| formula | space group | case | method | result |
|---|---|---|---|---|
| double perovskite Ba2InSbO6 | - | - | GGA-PBEsol | lowest optical phonon frequency at Γ (imaginary shown as negative) -67.99 1/cm |
| KLaS2 | R-3m | +4.5% biaxial strain in the (0001) plane | GGA-PBEsol | lowest optical phonon frequency at Γ (imaginary shown as negative) 89.74 1/cm; lattice thermal conductivity (κxx + κyy + κzz)/3 at 300 K 2.328 W/mK; lattice thermal conductivity perpendicular to the c axis at 300 K 2.837 W/mK; κph ∥ c at 300 K 1.310 W/mK; orientation-averaged phonon thermal conductivity at 300 K for isotopically pure material 2.335 W/mK |